formula; space group; functional; result
Zr(NH3)F4; P-1, triclinic; r2SCAN+rVV10; "hole mass (at 14° from the normal to the bc plane) 1.1 m_e; hole mass (at 19° from [1−1−1]) 4.4 m_e; hole mass (at 17° from b) 6.0 m_e"
MgPdF6; R-3, rhombohedral; r2SCAN; elastic constant (C15) -1.7 GPa
B2 PrCd (100) with a cubic vanadium nitride (100) overlayer; -; r2SCAN+rVV10; "work of separation 2.14 J/m²; shortest distance across 2.45 Å; contact potential 0.87 eV"
sodalite-type Sr4Al6O12Se; -; TDDFT on the F centre (PBE0, in an embedded cluster); "mean energy of the F centre's absorption band by TDDFT 2.35 eV; photon energy of the lowest part of the F centre's band by TDDFT 2.347 eV; splitting of the F centre's band by TDDFT 0.00 eV"